Calculated properties

RPBE run on GaPd2Te (110) (space group Pmc2_1) (remark: on (110), next to Ga and Pd) finished: barrier to splitting gaseous O2 in RPBE = 0.27 eV, energy of O2's fragments side by side in RPBE = -1.45 eV